hcp Y in P63/mmc by r²SCAN -> unit cell volume (2 atoms) 66.80 Å³
monoclinic Hf3Se4Te2 in C2/m by optB88-vdW -> unit cell volume 494.3 Å³, number of atoms in the cell 18
tetragonal Ag2CuSiTe4 in I-42m by r²SCAN -> unit cell volume 459.2 Å³, number of atoms in the cell 16
trigonal MgHg2SeTe2 in P3m1 by LDA -> unit cell volume 185.5 Å³, number of formula units Z 1, volume per atom 30.92 Å³
monoclinic Al2In2BP5 in Cm by SevenNet-0 (machine-learned potential) -> unit cell volume (20 atoms) 410.4 Å³
litharge (lead monoxide) by vdW-DF-cx -> unit cell volume 79.32 Å³, number of formula units Z 2
tetragonal Cd2SSe in P-4m2 by PET-OMat-S (machine-learned potential) -> unit cell volume 111.9 Å³, number of formula units Z 1, volume per atom 27.98 Å³
Ga9Sb7Se9 in R3 by r2SCAN+D4 -> unit cell volume (hexagonal axes, 150 atoms) 4449 Å³, volume per atom 29.66 Å³
monoclinic TlMnTe2 in C2/m by r²SCAN -> unit cell volume (16 atoms) 534.1 Å³
orthorhombic MnFe6Ni in Pmm2 by MEAM (force field) -> unit cell volume (Z = 1) 94.14 Å³
cubic Rh2NbAl in Fm-3m by r²SCAN -> unit cell volume 239.0 Å³, number of atoms in the cell 16
cubic CuBeSi in F-43m by r²SCAN -> unit cell volume (Z = 4) 155.8 Å³, volume per atom 12.98 Å³